Computed values

formula & space group & case & method & remark & highest optical phonon frequency at Γ [cm^-1] \\
\hline
LaSiP3 & P21/c & - & r2SCAN & without LO-TO splitting & 536 \\
CuCd2AlTe4 & I-42m & - & r2SCAN & without LO-TO splitting & 297 \\
La2NiZn & Amm2 & at p = 4.5 GPa & r2SCAN & without LO-TO splitting & 191 \\
ordered PbGe0.75Sn0.25 & Cmm2 & - & MACE-MPA-0 (machine-learned potential) & doubtful: it relaxed to a cell whose proportions differ from the given one's by over 8%; without LO-TO splitting & 211 \\